Simulation summary

Calculations on NiSrSi in No. 129 (under biaxial strain of +0.5% in the (001) plane) with PBEsol+DMFT yield an electronic specific heat coefficient of 5.067 mJ/(mol K²). With r²SCAN, we obtain for Y3Ag2 in P4/mmm an E_hull of 20 meV per atom, a cohesive energy (E_coh) of 3.86 eV atom⁻¹, an electronic DOS g(EF) of 0.65 per eV per atom, a γ_band of 7.70 mJ/(mol K²) and a D_calc of 6.18 g/cm³. Calculations on Pd8Pt2Bi in C2/m with r²SCAN yield an E_hull of 15 meV per atom, a cohesive energy (E_coh) of 4.33 eV atom⁻¹, an electronic DOS g(EF) of 1.10 per eV per atom, a γ_band of 28.6 mJ/(mol K²), a D_calc of 13.94 g/cm³ and a spin-orbit-corrected formation energy per atom of -0.089 eV atom⁻¹. With r²SCAN, we obtain for ordered Zr₀.₅Ti₀.₅N in No. 166 an E_hull of 60 meV per atom, a cohesive energy (E_coh) of 6.88 eV atom⁻¹, an electronic DOS g(EF) of 0.39 per eV per atom, a γ_band of 1.84 mJ/(mol K²) and a D_calc of 6.43 g/cm³. With r2SCAN+rVV10, we obtain for Bi₂Pt₂Te in No. 11 an E_hull of 96 meV per atom, a cohesive energy (E_coh) of 4.20 eV atom⁻¹, an electronic DOS g(EF) of 0.45 per eV per atom, a γ_band of 5.25 mJ/(mol K²), a D_calc of 12.3 g/cm³ and a spin-orbit-corrected formation energy per atom of -0.167 eV atom⁻¹. Calculations on Ti₄Ca₄O₁₁ in No. 1 with r2SCAN+U yield a Cv(50 K) of 42 J/(mol K), a Cv(100 K) of 148 J/(mol K), a Cv(200 K) of 302 J/(mol K), a Cv(298 K) of 374 J/(mol K), a Cv(600 K) of 445 J/(mol K) and a Cv(1000 K) of 464 J/(mol K). With r²SCAN, we obtain for RhBa₄O₆ in No. 167 a Cv(50 K) of 65 J/(mol K), a Cv(100 K) of 132 J/(mol K), a Cv(200 K) of 209 J/(mol K), a Cv(298 K) of 240 J/(mol K), a Cv(600 K) of 265 J/(mol K) and a Cv(1000 K) of 271 J/(mol K). With r²SCAN, we obtain for ordered Hf₀.₂₅Ti₀.₇₅Pd₃ in No. 123 an E_hull of 12 meV per atom, a cohesive energy (E_coh) of 5.05 eV atom⁻¹, an electronic DOS g(EF) of 0.30 per eV per atom, a γ_band of 2.84 mJ/(mol K²), a D_calc of 11.06 g/cm³ and a spin-orbit-corrected formation energy per atom of -0.701 eV atom⁻¹.